Simulation summary

formula & symmetry & method & remark & result \\
\hline
double perovskite Ca$_2$NiO$_6$W & - & r2SCAN+U & - & unit cell volume 229.8 Å³; number of formula units Z 2; volume per atom 11.49 Å³ \\
SrIn2I4 & C2/m & r2SCAN & - & unit cell volume (14 atoms) 621.3 Å³ \\
Si2CGe & R3m & PBE & - & cell volume V (hexagonal axes) 194.4 Å³; number of formula units Z 3; volume per atom 16.20 Å³ \\
triclinic MnO$_8$Os$_2$ & P$\bar{1}$ & r2SCAN+rVV10 & - & unit cell volume (Z = 1) 139.3 Å³ \\
tetragonal MgSi$_2$SrZn & P4$_2$/mmc & LDA & - & volume of the conventional unit cell 195.9 Å³; number of atoms in the cell 10 \\
cubic Mo$_3$O$_8$W & Pm$\bar{3}$m & optB88-vdW & doubtful: a missing or small moment may come from starting with too little spin, or none & unit cell volume 120.6 Å³; number of formula units Z 1; volume per atom 10.05 Å³ \\
monoclinic Au$_2$Cu$_4$O$_7$ & C2 & r2SCAN & - & volume of the conventional unit cell (52 atoms) 639.6 Å³ \\
cubic InMgPtRh & F$\bar{4}$3m & HSE06 & - & unit cell volume 255.4 Å³; number of formula units Z 4; volume per atom 15.96 Å³ \\
LiNb2O5 & C2/m & HSE06 & - & unit cell volume 372.5 Å³; number of formula units Z 4 \\
CuAl2-type NiTa$_2$ & - & MACE-MPA-0 (machine-learned potential) & - & volume of the unit cell (12 atoms) 188.9 Å³ \\
Cd3SSeTe & Cm & PET-OMAD-S+D3(BJ) (machine-learned potential) & - & volume of the unit cell 669.1 Å³; number of atoms in the cell 24 \\
hexagonal AlC$_2$SeSn$_4$ & P$\bar{6}$m2 & r2SCAN & - & unit cell volume (Z = 1) 149.9 Å³ \\
rhombohedral AuC$_2$N$_2$Tl & R$\bar{3}$m & r2SCAN & - & volume of the unit cell (hexagonal axes, 18 atoms) 416.7 Å³ \\
trigonal NbSSe$_3$W & P3m1 & rVV10 & - & unit cell volume 128.5 Å³; number of atoms in the cell 6 \\
orthorhombic B$_2$CLa & Pbam & r2SCAN & - & unit cell volume 197.3 Å³; number of formula units Z 4 \\
K2Mn3(HPO3)4 & R-3m & r2SCAN+U & - & cell volume (hexagonal axes, Z = 3) 905.2 Å³; volume per atom 12.07 Å³ \\
Te3Se & P4/mmm & r2SCAN+rVV10 & - & unit cell volume (Z = 1) 117.6 Å³; volume per atom 29.40 Å³ \\
orthorhombic F$_7$Ge$_2$Sc & Immm & r2SCAN+D4 & - & volume of the unit cell 312.8 Å³; number of atoms in the cell 20 \\
orthorhombic NaNb$_3$O$_8$ & Ibam & r2SCAN & - & unit cell volume 535.2 Å³; number of atoms in the cell 48 \\
Zn6SeSTe4 & C2, No. 5 & PBEsol & - & volume of the unit cell (Z = 2) 609.9 Å³ \\
orthorhombic ordered Hf$_{0.5}$Ti$_{0.5}$Si & Pmn2$_1$ & r2SCAN & - & unit cell volume (8 atoms) 126.7 Å³ \\
InScF6 & P-3m1 & SevenNet-l3i5+D3(BJ) (machine-learned potential) & - & cell volume (8 atoms) 101.9 Å³ \\
monoclinic P$_4$Re$_3$ & C2/m & r2SCAN & - & conventional cell volume (Z = 2) 204.0 Å³ \\
cubic CdHg$_3$S$_4$ & P$\bar{4}$3m & HSE12 & - & cell volume 206.2 Å³; number of formula units Z 1 \\